Computed values

crystal  symmetry  case  theory  result
La2TiInO6  R-3  -  r2SCAN  lowest optical phonon frequency at Γ (imaginary shown as negative) 59.04 cm⁻¹
PdO2  P63mc  +0.5% biaxial strain in the (0001) plane  rev-vdW-DF2  lowest optical phonon frequency at Γ (imaginary shown as negative) 35.43 cm⁻¹; average lattice thermal conductivity at room temperature 174.3 W/(m·K); 300 K lattice thermal conductivity (LTC) transverse to the c axis 259.7 W/(m·K); c-axis lattice thermal conductivity at room temperature 3.443 W/(m·K); κ$_{l}$,avg (300 K, no isotope scattering) 209.7 W/(m·K)
tetragonal Co1 Ru1 Sc1 Zr1  P4mm, No. 99  -  r2SCAN  lowest optical phonon frequency at Γ (imaginary shown as negative) 121.6 cm⁻¹
Hf2RhAu3  P4mm  +1% uniaxial strain along [110], other dimensions held  SevenNet-0 (machine-learned potential)  lowest optical phonon frequency at Γ (imaginary shown as negative) 44.88 cm⁻¹
rhombohedral In2 S2 Se1  R$\bar{3}$m, No. 166  -  HSE06+D3  lowest optical phonon frequency at Γ (imaginary shown as negative) -66.94 cm⁻¹
Sc6ZnGeN8  P-42m  -  r2SCAN  lowest optical phonon frequency at Γ (imaginary shown as negative) 120.6 cm⁻¹; average lattice thermal conductivity at room temperature 15.73 W/(m·K); 300 K lattice thermal conductivity (LTC) transverse to the c axis 16.70 W/(m·K); c-axis lattice thermal conductivity at room temperature 13.78 W/(m·K); κ$_{l}$,avg (300 K, no isotope scattering) 15.99 W/(m·K)
perovskite lanthanum yttrium oxide  -  -  r2SCAN  lowest optical phonon frequency at Γ (imaginary shown as negative) 64.31 cm⁻¹; direction-averaged optical dielectric constant 4.247; long-wavelength index of refraction (isotropic average) 2.061
orthorhombic Ag4 Hf1 Mg1  Cmmm, No. 65  6 GPa  PBEsol  lowest optical phonon frequency at Γ (imaginary shown as negative) 23.76 cm⁻¹
Mg5S3Se2  Cm  -  r2SCAN  lowest optical phonon frequency at Γ (imaginary shown as negative) 70.15 cm⁻¹; direction-averaged optical dielectric constant 3.969; long-wavelength index of refraction (isotropic average) 1.992
LaSc2S3  P-3m1  -  PET-OMat-S (machine-learned potential)  lowest optical phonon frequency at Γ (imaginary shown as negative) 110.6 cm⁻¹
TeSe2  C2  -  HSE06+D3(BJ)  lowest optical phonon frequency at Γ (imaginary shown as negative) 117.2 cm⁻¹
trigonal C1 Ga1 Ta1 Ti1  P$\bar{3}$m1, No. 164  -  r2SCAN  lowest optical phonon frequency at Γ (imaginary shown as negative) 78.38 cm⁻¹